compound, space group, case, functional, remark, result
CsAu3Se2, P-3m1, electrons, r2SCAN + SOC, -, highest power factor normalised by the relaxation time at room temperature with a Seebeck coefficient of magnitude no less than 100 microvolts per K 14 ×10¹⁰ W/(m K² s)
potassium lutetium sulfide, No. 166, holes, HSE06 + SOC, -, highest power factor normalised by the relaxation time at room temperature with a Seebeck coefficient of magnitude no less than 100 microvolts per K 6.9 ×10¹⁰ W/(m K² s)
hafnium pentatelluride, No. 63, holes, r2SCAN + SOC, "The undoped crystal's own electrons and holes change the coefficient by 10 μV/K or more up to 10¹⁹ per cm³ at 300 K, up to 10²⁰ at 600 K and up to 10²⁰ at 900 K, and the second set's often at heavier doping and lower temperature too. Those values, of which some even have their sign reversed, hang on the gap, and on giving electrons and holes the same relaxation time. r2SCAN can close a real gap. HSE06 gives these bands a gap of 0.06 eV", highest power factor normalised by the relaxation time at room temperature with a Seebeck coefficient of magnitude no less than 100 microvolts per K 6.9 ×10¹⁰ W/(m K² s)
Li₅TaO₅, No. 12, holes, HSE06 + SOC, -, maximum S²σ/τ at room temperature 31 ×10¹⁰ W/(m K² s); maximum S²σ/τ at 600 K 55 ×10¹⁰ W/(m K² s); maximum S²σ/τ at 900 K 65 ×10¹⁰ W/(m K² s)
BaGeB₂S₆, No. 1, holes, r2SCAN + SOC, -, maximum S²σ/τ at room temperature 21 ×10¹⁰ W/(m K² s); maximum S²σ/τ at 600 K 24 ×10¹⁰ W/(m K² s); maximum S²σ/τ at 900 K 24 ×10¹⁰ W/(m K² s)
BaY₆Si₃B₆O₂₄F₂, No. 156, holes, r2SCAN + SOC, "The holes are so heavy that they may hop rather than move in bands, which the calculation assumes", maximum S²σ/τ at room temperature 9.0 ×10¹⁰ W/(m K² s); maximum S²σ/τ at 600 K 9.1 ×10¹⁰ W/(m K² s)
Li₂IrIn, No. 216, electrons, r2SCAN + SOC, "The undoped crystal's own electrons and holes change the coefficient by 10 μV/K or more up to 10²¹ per cm³ at 300 K, up to 10²¹ at 600 K and up to 10²¹ at 900 K, and the second set's often at heavier doping and lower temperature too. Those values hang on the overlap, and on giving electrons and holes the same relaxation time. HSE06 gives these bands no gap", maximum S²σ/τ at room temperature 1.7 ×10¹⁰ W/(m K² s); maximum S²σ/τ at 600 K 7.0 ×10¹⁰ W/(m K² s); maximum S²σ/τ at 900 K 16 ×10¹⁰ W/(m K² s)
molybdic anhydride, No. 129, holes, r2SCAN + SOC, "The undoped crystal's own electrons and holes change the coefficient by 10 μV/K or more up to 10²⁰ per cm³ at 300 K, up to 10²⁰ at 600 K and up to 10²¹ at 900 K, and the second set's often at heavier doping and lower temperature too. Those values, of which some even have their sign reversed, hang on the gap, and on giving electrons and holes the same relaxation time. r2SCAN usually makes a gap too narrow. HSE06 gives these bands a gap of 0.82 eV", maximum S²σ/τ at room temperature 14 ×10¹⁰ W/(m K² s); maximum S²σ/τ at 600 K 25 ×10¹⁰ W/(m K² s); maximum S²σ/τ at 900 K 29 ×10¹⁰ W/(m K² s)